La<sub>2</sub>O<sub>5</sub>Sn (P2<sub>1</sub>/c, #14); r2SCAN+rVV10; density 7.17 g/cm³; energy above competing phases 35 meV/atom; cohesive energy 6.39 eV/atom
Heusler TiCo2Al (Fm-3m), +2% uniaxial strain along [001]; GGA-PBEsol; density 6.660 g/cm³; mean distance to the nearest neighbour 2.499 Å; shortest distance from Ti to its first shell of neighbours 2.499 Å; longest distance from Ti to its first shell of neighbours 2.499 Å; mean transverse strain -0.685 %
non-crystalline (SnO<sub>2</sub>)<sub>0.736</sub>(ZnO)<sub>0.228</sub>(Ga<sub>2</sub>O<sub>3</sub>)<sub>0.036</sub>; r2SCAN+rVV10 (remark: a learned potential made the glass); density 6.296 g/cm³; Young's modulus 122.145 GPa; mean coordination of the cations 5.456; mean bond length 2.043 Å; formation energy -1.736 eV/atom
Hf<sub>2</sub>MgN<sub>4</sub>Ti (P3<sub>1</sub>21, #152); r²SCAN; density 9.37 g/cm³; energy above competing phases 21 meV/atom; cohesive energy 6.58 eV/atom; states at Fermi level 0.24 per eV per atom